Simulation summary

| Crystal | Space group | Case | Theory | Result |
|---|---|---|---|---|
| Sn₂CdPbSe₄ | C2/m | - | DFT (LDA) | V/N 25.2 Å³ per atom |
| Ba4Ag2Zn | I4/mmm | - | DFT-r2SCAN | partial DOS of Ba 5d states at E_F per eV and Ba atom 1.29; partial DOS of Ag 4d states at E_F per eV and Ag atom 0.037; partial DOS of Zn 3d states at E_F per eV and Zn atom 0.007 |
| Al₂MnSe₃S | P1 | at 600 K | DFT-r2SCAN | median free path of the heat carriers 52 nm; thermal-conductivity-weighted median phonon group velocity 2.5 km/s; median lifetime of heat-carrying phonons 19 ps |
| Al4Pb | I4/m | - | optB88-vdW | calculated band gap 0.00 eV |
| ordered Zr₀.₅Ti₂.₅N₂ | C2/m | - | DFT-HSE06 | calculated band gap 0.00 eV |
| Cu₃F₈ | P2₁/c | - | DFT-r2SCAN | single-crystal elastic constant C11 36.0 GPa; single-crystal elastic constant C12 28.9 GPa; single-crystal elastic constant C13 55.3 GPa; single-crystal elastic constant C22 61.8 GPa; single-crystal elastic constant C23 50.3 GPa; single-crystal elastic constant C33 144 GPa |
| MnScC₂ | Amm2 | double counting: fixed, bands: r2scan, kelvin: 600 | r²SCAN+DMFT at 600 K with a fixed double counting, paramagnetic | calculated paramagnetic-phase band gap from dynamical mean-field theory 0.0 eV; maximum single-axis long-lived local moment of the paramagnetic phase from DMFT 0.86 μB; largest instantaneous local magnetic moment along one axis from DMFT 2.11 μB |
| SrLaO₄ | Cm | (110) slab, top layer O, then O and La, from the bulk band edges | DFT-HSE06 | surface ionisation energy 7.30 eV |